Computed values

Ca₂Sc₃GaTe₈ (Pm); PET-OMat-S (machine-learned potential); lowest ω_opt(Γ) (< 0 if imaginary): 10.59 1/cm
C₁₀H₁₃ClO₂ (P2₁); r2SCAN+SOC; magnitude of the valence-band spin splitting: 0.00 meV; CB spin splitting: 0.00 meV
Rb2PrDyTe4 (P2/m); r2SCAN+rVV10; electron density-of-states effective mass: 0.99 mₑ; effective DOS N_c (T = 300 K): 2.5e+19 per cm³; CB1–CB2 separation: 0.03 eV; hole eff. mass: 0.54 mₑ; hole DOS effective mass: 1.1 mₑ; 300 K effective density of valence-band states N_V: 2.7e+19 per cm³
MnAlF₅ (Immm), (100) plane strained biaxially by +1.6%; DFT-HSE06; lowest ω_opt(Γ) (< 0 if imaginary): 81.96 1/cm
Ba2Mn2AlF11 (P32); r2SCAN+U; net magnetic moment μ: 0.00 Bohr magnetons per atom
Cr₂RhPt₉ (P4/mmm); DFT-r2SCAN; bulk modulus B_0: 244 GPa
MgNi₆As₄ (P-6m2); AM05; calculated band gap: 0.00 eV
ScNiPt₆ (P4/mmm); DFT-r2SCAN; magnitude of the Ni spin magnetic moment with spin-orbit coupling: 1.16 μ_B
Y₂Se₃ (C2/m); DFT-r2SCAN; calculated band gap: 1.64 eV
two-layer pseudowollastonite (CaSiO₃); DFT-r2SCAN; net magnetic moment μ: 0.00 Bohr magnetons per atom
eta-Ta₂N₃, electron carriers; HSE06+SOC; Seebeck coefficient α for a doping density of 1e+18/cm³ at 900 K: 16 μV K⁻¹; Seebeck coefficient α for a doping density of 1e+19/cm³ at 900 K: 16 μV K⁻¹; Seebeck coefficient α for a doping density of 1e+20/cm³ at 900 K: 17 μV K⁻¹; Seebeck coefficient α for a doping density of 1e+21/cm³ at 900 K: 20 μV K⁻¹
CoGaSn (F-43m); DFT-r2SCAN (remark: without LO-TO splitting); highest Γ-point phonon frequency: 209 1/cm
BaAu₂SiS₄ (I222), electron carriers; HSE06+SOC; Seebeck coefficient α for a doping density of 1e+18/cm³ at 300 K: -357 μV K⁻¹; Seebeck coefficient α for a doping density of 1e+19/cm³ at 300 K: -170 μV K⁻¹; Seebeck coefficient α for a doping density of 1e+20/cm³ at 300 K: -49 μV K⁻¹
V₂MnCo₃Si₂ (Pn-3m), (211) surface; DFT-r2SCAN; surface formation energy: 2.59 J m-2
sanbornite (BaSi₂O₅); DFT-r2SCAN; √⟨u²⟩ per Cartesian component for Ba at 0 K: 0.038 Å; √⟨u²⟩ per Cartesian component for Si at 0 K: 0.043 Å; √⟨u²⟩ per Cartesian component for O at 0 K: 0.061 Å
RbCuCl₃ (C2/c); r2SCAN+U; energy above the hull (EAH): 0.0 meV/atom; mass density: 3.27 g/cm^3